Computed values

GaAl2BAs4 (No. 38); r2SCAN; directional harmonic mean hole mass ⟨1/mh*⟩⁻¹: 0.202 m0
BiSF (No. 156); PBEsol+D3(BJ); directional harmonic mean hole mass ⟨1/mh*⟩⁻¹: 0.699 m0